DFT results

r2SCAN+rVV10 shifted to the HSE06 gap run on C8H14O4 [#14] finished: E_onset (direct absorption, α = 1/μm) = 7.34 eV, calculated excess of the optical onset over the energy gap = 0.36 eV, E_onset (direct absorption, α = 10/μm) = 8.09 eV, direct absorption coefficient at 589 nm = 0.00 per μm, maximum theoretical PV efficiency for a 0.5-micrometer-thick absorber (direct absorption only) = 0.0 %
MACE-MPA-0 (machine-learned potential) run on yttrium palladium aluminum germanide (Y3PdAl3Ge2) [#189] (remark: without LO-TO splitting) finished: top zone-centre optical mode = 282 1/cm
r2SCAN meta-GGA run on hafnium niobium carbide (HfNb3C4) [#166] finished: calculated band gap E_g = 0.00 eV
r2SCAN meta-GGA run on Ba3Ir2O9 [R-3c], at 300 K finished: κ_ph = 2.0 W m⁻¹ K⁻¹, monoisotopic lattice thermal conductivity = 2.0 W m⁻¹ K⁻¹, polycrystalline lattice thermal conductivity (100 nm grain size) = 1.6 W m⁻¹ K⁻¹, phonon thermal diffusivity = 0.88 mm²/s, constant-volume volumetric heat capacity ρc_v = 2.29 MJ/(m³ K), anharmonic linewidth/frequency (heat-capacity-weighted, %) = 1.9
DFT (PBEsol) run on AlB2-type PuB2, N_B defect, on 1 of 24 sublattice sites (remark: not the ground state) finished: density of states within about 0.4 eV of the Fermi energy = 1.542 states/eV per atom, DOS spin polarization near E_F = 67.77 %, total spin moment per cell = 46.3 μ_B, largest local magnetic moment (spin contribution) = 3.645 μ_B
HSE06 hybrid DFT run on GdDyCu2O4 [P-3m1] (remark: 4f levels left out) finished: calculated direct band gap = 4.03 eV
HSE06 hybrid DFT run on monoclinic HfO2 [P21/c], W on Hf's site next to a vacancy of O finished: total spin moment for q = +4 = 0 μ_B, total spin moment for q = +3 = 1 μ_B, total spin moment for q = +1 = 1 μ_B, total spin moment for q = 0 = 2 μ_B, total spin moment for q = -1 = 3 μ_B
r2SCAN meta-GGA run on Li2PaCoH8 [P2/m] finished: number of 6d electrons per protactinium atom in filled states = 2.6, E_F-referenced center of mass of the occupied Pa 6d partial DOS = -5.15 eV, number of 5f electrons per protactinium atom in filled states = 1.9, E_F-referenced center of mass of the occupied Pa 5f partial DOS = -1.39 eV, number of 3d electrons per cobalt atom in filled states = 7.9, E_F-referenced center of mass of the occupied Co 3d partial DOS = -3.18 eV